DFT results

C7H14ClN10O6Sm (P-1) by r2SCAN+rVV10 => bulk modulus K 27 GPa
Mn-Ni-Rh compound Mn2Ni3Rh3 (Pmmm) by DFT (r2SCAN) => bulk modulus K 196 GPa